Calculated properties

r2SCAN+U predicts that KTi8O16 (space group P-1, no. 2) has an E above hull of 11 meV atom⁻¹, a DOS at the Fermi level of 0.12 per eV per atom, a bare electronic specific heat coefficient γ of 7.2 mJ/(mol K²) and a ρ of 3.65 g cm⁻³.
r2SCAN predicts that LaRhSi2 (space group Pnma, no. 62) has an E above hull of 28 meV atom⁻¹, a cohesion energy of 5.64 eV per atom, a DOS at the Fermi level of 0.44 per eV per atom, a bare electronic specific heat coefficient γ of 4.16 mJ/(mol K²) and a ρ of 6.48 g cm⁻³.
r2SCAN+rVV10 predicts that AlIrBr6 (space group C2, no. 5) has a vib. entropy (50 K) of 40.8 J/(mol K), a vib. entropy (100 K) of 110.4 J/(mol K), a vib. entropy (200 K) of 219.2 J/(mol K), a vib. entropy (298 K) of 292.0 J/(mol K), a vib. entropy (600 K) of 427.2 J/(mol K) and a vib. entropy (1000 K) of 528.0 J/(mol K).
r2SCAN gives LaNi2Al (space group Pmma, no. 51) an E above hull of 53 meV atom⁻¹, a cohesion energy of 4.65 eV per atom, a DOS at the Fermi level of 0.46 per eV per atom, a bare electronic specific heat coefficient γ of 4.36 mJ/(mol K²) and a ρ of 6.56 g cm⁻³.
r2SCAN gives Au8Al3 with 10/32 of the Au sublattice occupied by Zn (remark: it fails the test of stability) a relative volume of formation of 2.72 %, a ΔfH of -0.2611 eV/atom and a formation energy relative to competing phases of 0.0599 eV/atom.
r2SCAN predicts that Sr4Zn2AlSi5 (space group P-6m2, no. 187) has an E above hull of 41 meV atom⁻¹, a cohesion energy of 3.55 eV per atom, a DOS at the Fermi level of 0.35 per eV per atom, a bare electronic specific heat coefficient γ of 10.1 mJ/(mol K²) and a ρ of 3.74 g cm⁻³.
r2SCAN gives Nb2Mo4Al3C3 (space group C2/c, no. 15) an E above hull of 71 meV atom⁻¹, a cohesion energy of 6.08 eV per atom, a DOS at the Fermi level of 0.63 per eV per atom, a bare electronic specific heat coefficient γ of 17.9 mJ/(mol K²) and a ρ of 6.97 g cm⁻³.
r2SCAN predicts that Al4SiO8 (space group C2/m, no. 12) has an isochoric heat capacity CV at T = 50 K of 6 J/(mol K), an isochoric heat capacity CV at T = 100 K of 42 J/(mol K), an isochoric heat capacity CV at T = 200 K of 134 J/(mol K), an isochoric heat capacity CV at T = 298 K of 200 J/(mol K), an isochoric heat capacity CV at T = 600 K of 282 J/(mol K) and an isochoric heat capacity CV at T = 1000 K of 308 J/(mol K).
r2SCAN predicts that Cr3CN (space group Cmcm) has an E above hull of 123 meV atom⁻¹, a cohesion energy of 4.80 eV per atom, a DOS at the Fermi level of 0.49 per eV per atom, a bare electronic specific heat coefficient γ of 5.75 mJ/(mol K²) and a ρ of 6.35 g cm⁻³.
r2SCAN predicts that Pd3Pt7 (space group C2/m, no. 12) has an E above hull of 4 meV atom⁻¹, a cohesion energy of 5.23 eV per atom, a DOS at the Fermi level of 1.62 per eV per atom, a bare electronic specific heat coefficient γ of 38.1 mJ/(mol K²), a ρ of 18.47 g cm⁻³ and a ΔHf (incl. SOC) of -0.034 eV per atom.
r2SCAN gives BiCdO3 (space group R3) a vib. entropy (50 K) of 15.0 J/(mol K), a vib. entropy (100 K) of 43.0 J/(mol K), a vib. entropy (200 K) of 94.5 J/(mol K), a vib. entropy (298 K) of 134.0 J/(mol K), a vib. entropy (600 K) of 213.5 J/(mol K) and a vib. entropy (1000 K) of 275.5 J/(mol K).
a learned potential, harmonic, on a structure that the potential relaxed and DFT didn't predicts that BiAl2Se4 (space group P4/nnc, no. 126) has a MLIP ratio of the top to the bottom of the first phonon gap (1 if gapless) of 1.39, an EZP (ML potential) of 33.9 meV atom⁻¹ and a harmonic lattice entropy at 298 K from ML force field phonons of 247.8 J/(mol K).
harmonic phonons (r2SCAN+U, with PBEsol+U's Born charges) predicts that ZnNiGeO4 (space group P4122, no. 91) has an ω_upper/ω_lower of the lowest-lying phonon gap (r2SCAN+U, 1 if none) of 1, a r2SCAN+U ZPE of 71.6 meV atom⁻¹, a vibrational entropy at 298 K (r2SCAN+U) of 116.9 J/(mol K) and a phonon heat capacity at 298 K in the harmonic approximation (r2SCAN+U) of 129.5 J/(mol K).
r2SCAN gives Ni2ZnSi (space group Fm-3m, no. 225) an E above hull of 59 meV atom⁻¹, a cohesion energy of 4.23 eV per atom, a DOS at the Fermi level of 0.40 per eV per atom, a bare electronic specific heat coefficient γ of 3.80 mJ/(mol K²) and a ρ of 7.87 g cm⁻³.
r2SCAN gives Ce4UN5 (space group I4/mmm, no. 139) an E above hull of 34 meV atom⁻¹, a cohesion energy of 6.18 eV per atom, a DOS at the Fermi level of 0.81 per eV per atom, a bare electronic specific heat coefficient γ of 19.1 mJ/(mol K²), a ρ of 9.02 g cm⁻³ and a ΔHf (incl. SOC) of -1.666 eV per atom.
r2SCAN predicts that La2MgAl7 (space group P-4m2, no. 115) has an E above hull of 18 meV atom⁻¹, a cohesion energy of 3.84 eV per atom, a DOS at the Fermi level of 0.58 per eV per atom, a bare electronic specific heat coefficient γ of 13.6 mJ/(mol K²) and a ρ of 3.73 g cm⁻³.
PBEsol+DMFT predicts that CoGa2Al6 (space group P-62m, no. 189) has an electronic heat capacity coefficient of 6.291 mJ/(mol K²).
r2SCAN gives La2Rh3Ir (space group R-3m) an E above hull of 0.0 meV atom⁻¹, a cohesion energy of 5.96 eV per atom, a DOS at the Fermi level of 0.39 per eV per atom, a bare electronic specific heat coefficient γ of 5.58 mJ/(mol K²), a ρ of 11.49 g cm⁻³ and a ΔHf (incl. SOC) of -0.744 eV per atom.
r2SCAN predicts that Cs2Cu3ZnF12 (space group R-3m, no. 166) has an E above hull of 0.0 meV atom⁻¹, a cohesion energy of 3.65 eV per atom, a DOS at the Fermi level of 0.24 per eV per atom, a bare electronic specific heat coefficient γ of 10.1 mJ/(mol K²) and a ρ of 4.65 g cm⁻³.
PET-OMAD-S (machine-learned potential) gives YScO3 (space group R3c, no. 161) a lowest zone-center optical phonon frequency (negative if imaginary) of 164.7 cm⁻¹, a mean coefficient of linear thermal expansion at T = 300 K of 6.908 ppm/°C, a basal-plane linear expansion coefficient α⊥ at 300 K of 5.188 ppm/°C, an αc at 300 K of 10.35 ppm/°C, a Grüneisen coefficient at a temperature of 300 K of 1.140 and a Cp at 300 K of 100.00 J/(mol K).
r2SCAN predicts that VWCo6 (space group P-6m2, no. 187) has an E above hull of 74 meV atom⁻¹, a cohesion energy of 5.09 eV per atom, a DOS at the Fermi level of 0.28 per eV per atom, a bare electronic specific heat coefficient γ of 5.20 mJ/(mol K²), a ρ of 11.05 g cm⁻³ and a ΔHf (incl. SOC) of 0.035 eV per atom.
r2SCAN+rVV10 predicts that Sr5Si2P6 (space group Pbam) has a vib. entropy (50 K) of 35 J/(mol K), a vib. entropy (100 K) of 122 J/(mol K), a vib. entropy (200 K) of 278 J/(mol K), a vib. entropy (298 K) of 391 J/(mol K), a vib. entropy (600 K) of 606 J/(mol K) and a vib. entropy (1000 K) of 770 J/(mol K).
PBEsol+DMFT gives VTi2Pt2S10 (space group P-3m1) an electronic heat capacity coefficient of 35.18 mJ/(mol K²).
r2SCAN+U gives NiCo(TeO3)2 (space group C2, no. 5) a vib. entropy (50 K) of 24 J/(mol K), a vib. entropy (100 K) of 71 J/(mol K), a vib. entropy (200 K) of 159 J/(mol K), a vib. entropy (298 K) of 230 J/(mol K), a vib. entropy (600 K) of 382 J/(mol K) and a vib. entropy (1000 K) of 504 J/(mol K).